Computed values

According to GGA-PBEsol, the (110) surface of Mo3Ni20B6 in Fm-3m (NM calculation) has a specific surface energy of 2.8 J m⁻².